DFT results

compound & functional & remark & form. energy [eV per atom] \\
\hline
amorphous Si$_{0.58}$Mg$_{0.37}$Ti$_{0.05}$O$_{1.63}$ & r2SCAN meta-GGA & a learned potential made the glass & -2.920 \\
amorphous Si49La37Al14 oxide & r2SCAN meta-GGA & a learned potential made the glass & -3.276 \\
amorphous Si86Ta14 oxynitride with 7% N & r2SCAN meta-GGA & a learned potential made the glass & -2.745 \\
amorphous Al$_{0.54}$Si$_{0.23}$Sr$_{0.23}$O$_{1.5}$ & r2SCAN meta-GGA & a learned potential made the glass & -3.153 \\
amorphous Al$_{0.59}$Si$_{0.41}$O$_{1.705}$ & r2SCAN meta-GGA & a learned potential made the glass & -3.016 \\